## (101̄0)-oriented hexagonal La₃AgSnS₇ surface (#173), terminated by half a plane of Ag over 2 S, from the bulk band edges
HSE results
E_vac − E_VBM: 5.53 eV

## AuCuTe (Cmcm)
r²SCAN results
average DOS within approximately ±0.2 eV of the Fermi level: 0.099 states/eV per atom

## VPt7Ge2 (I4/mmm)
r²SCAN results
enthalpy of formation: -0.47 eV atom⁻¹

## K3NaW2O8 (C2/c), electrons
r²SCAN + spin-orbit coupling results
remark: The electrons are so heavy that they may hop rather than move in bands, which the calculation assumes
maximum S²σ/τ at 300 K: 4.9 ×10¹⁰ W/(m K² s)
maximum S²σ/τ at 600 K: 4.6 ×10¹⁰ W/(m K² s)
maximum S²σ/τ at 900 K: 5.6 ×10¹⁰ W/(m K² s)

## orthorhombic Bi₂Se₂S (#62), Se self-interstitial
r²SCAN+rVV10 with HSE06 band edges results
0–0 transition energy for hole capture starting from charge state +1: 0.84 eV
Franck–Condon shift for hole capture at charge +1: 0.56 eV
average phonon energy ⟨ħω⟩ for hole trapping at a defect of charge +1: 9 meV
Huang–Rhys factor (lower bound) for hole capture in the +1 charge state: 60.9
crossing-point barrier for nonradiative multiphonon hole capture by the center in charge state +1: 0.04 eV

## V3WCr2 (P4/mmm)
r²SCAN results
ε″ (interband, 3 eV): 27
ε″ (interband, 5 eV): 12

## kesterite Ag₂ZnSnS₄, Sn vacancy
HSE results
charge-state transition level (-/2-) referenced to the VBM: 1.12 eV
charge-state transition level (-/2-) under the CBM: 0.51 eV

## tetragonal FePd₂Zn (#123)
r²SCAN results
Fe 3d contribution to N(EF) in states per eV per Fe atom: 0.94
Pd 4d contribution to N(EF) in states per eV per Pd atom: 0.18
Zn 3d contribution to N(EF) in states per eV per Zn atom: 0.007

## MnCu5Al6 (Immm)
r²SCAN results
relative change in magnetic moment per unit volumetric strain, (dM/M)/(dV/V): 1.98
bulk modulus: 129 GPa

## hexagonal ordered Li₃As₀.₅Sb₀.₅ (#187)
PET-OMat-S+D3(BJ) (machine-learned potential) results
Hill shear modulus: 32.08 GPa
isotropic Young's modulus in the Voigt–Reuss–Hill (VRH) scheme: 73.99 GPa
stiffness matrix element C11: 92.87 GPa
stiffness matrix element C12: 19.35 GPa
stiffness matrix element C13: -2.19 GPa
stiffness matrix element C33: 104.7 GPa

## cubic Mn₂CoAl (#216), neutral Al vacancy, Al-rich
r²SCAN results
E_f: 2.98 eV

## orthorhombic MgSnAsP (#24), CB electrons
r²SCAN + spin-orbit coupling results
peak relaxation-time-normalized power factor at 300 K with S at least 100 μV K⁻¹ in absolute value: 1.4 ×10¹⁰ W/(m K² s)